formula  symmetry  method  result
monoclinic Zr2VN2  C2/m  r2SCAN meta-GGA  average Bader charge of Zr 1.67 e; average Bader charge of V 0.46 e; average Bader charge of N -1.90 e
C12H8N4O14Pr2  C2/c  r2SCAN+rVV10  average Bader charge of Pr 2.38 e; average Bader charge of C 1.22 e; average Bader charge of O -1.28 e; average Bader charge of N -1.32 e; average Bader charge of H 0.49 e
monoclinic Ba4Ga2O  P21/m  r2SCAN+rVV10  average Bader charge of Ba 1.09 e; average Bader charge of Ga -1.46 e; average Bader charge of O -1.46 e
hexagonal ZrTiGe  P-62m  r2SCAN meta-GGA  average Bader charge of Zr 1.17 e; average Bader charge of Ti 0.94 e; average Bader charge of Ge -2.10 e